We ran PBE on manganese antimonide (MnSb) in P6_3/mmc and found that its unit cell volume (Z = 2) is 81.37 Å³.
When LiPSe2 in Cc is calculated with PBEsol, the unit cell volume (Z = 4) is 321.8 Å³.
We ran LDA on rocksalt barium selenide and found that its unit cell volume is 273.5 Å³ and its number of atoms in the cell is 8.
We ran HISS on intermetallic Rh3CoGa2 in P2/m and found that its unit cell volume (6 atoms) is 79.66 Å³.
When Y3Ni2Ag3 in P-62m is calculated with PET-OMAD-S (machine-learned potential), the unit cell volume is 156.8 Å³, the number of formula units Z is 1 and the volume per atom is 19.60 Å³.
When GaZnPO in Pmc2_1 is calculated with PBEsol, the unit cell volume is 124.3 Å³ and the number of formula units Z is 2.
When Ge5Te3 in Cmcm is calculated with r²SCAN+rVV10, the unit cell volume is 909.8 Å³ and the number of atoms in the cell is 32.
When ordered Sn0.25Ge0.375Si0.375 in Pm is calculated with HSE06, the unit cell volume (8 atoms) is 195.2 Å³ and the volume per atom is 24.40 Å³.
We ran r²SCAN+D3(BJ) on body-centered cubic lead and found that its unit cell volume (2 atoms) is 60.39 Å³ and its volume per atom is 30.19 Å³.
When intermetallic Ni3Fe in Fm-3m is calculated with MACE-MPA-0 (machine-learned potential), the unit cell volume is 179.8 Å³, the number of atoms in the cell is 16 and the volume per atom is 11.24 Å³.
We ran r²SCAN on the zirconium chromium gallium nitride Zr2Cr4Ga3N3 in C2/c and found that its unit cell volume is 597.6 Å³ and its number of atoms in the cell is 48.
When Ga4Te2SeS in R3m is calculated with PET-MAD-S 1.6+D3(BJ) (machine-learned potential), the unit cell volume (hexagonal axes, 24 atoms) is 633.9 Å³ and the volume per atom is 26.41 Å³.
When the yttrium zirconium nitride YZr2N3 in P-3m1 is calculated with r²SCAN+SOC, the unit cell volume (6 atoms) is 76.60 Å³.
When intermetallic Ga2Al3 in R-3m is calculated with r²SCAN, the unit cell volume (hexagonal axes) is 248.7 Å³, the number of formula units Z is 3 and the volume per atom is 16.58 Å³.
When intermetallic Ta4Ni in I4/m is calculated with r²SCAN+rVV10, the unit cell volume is 165.1 Å³ and the number of atoms in the cell is 10.
We ran HSE06 on the strontium gold silicide SrAu2Si2 in I4/mmm and found that its unit cell volume is 198.2 Å³ and its number of formula units Z is 2.
We ran MACE-MPA-0+D3(BJ) (machine-learned potential) on ordered Zr0.5Ti0.5Br4 in P2 and found that its unit cell volume (10 atoms) is 307.9 Å³ and its volume per atom is 30.79 Å³.
When intermetallic Pd4Ni5 in I4/m is calculated with PBEsol, the unit cell volume (18 atoms) is 226.0 Å³.
When the lanthanum plutonium bromide LaPuBr5 in P2_1/m is calculated with r²SCAN+rVV10, the unit cell volume (Z = 2) is 444.2 Å³.
We ran rev-vdW-DF2 on 2H-tungsten ditelluride in P6_3/mmc and found that its unit cell volume is 154.0 Å³ and its number of formula units Z is 2.
When Cd3SbBr3 in Pm-3m is calculated with PET-OMat-S (machine-learned potential), the unit cell volume is 209.0 Å³ and the number of formula units Z is 1.
When the bismuth lutetium aluminum oxide Bi2LuAlO6 in P4/mmm is calculated with PBE, the unit cell volume (10 atoms) is 131.0 Å³ and the volume per atom is 13.10 Å³.
We ran r²SCAN+rVV10 on the mercury chromium fluoride HgCrF8 in R-3 and found that its unit cell volume (hexagonal axes, 30 atoms) is 405.9 Å³.
We ran PW91 on HfSnTe2Se2 in C2 and found that its unit cell volume is 453.0 Å³ and its number of atoms in the cell is 12.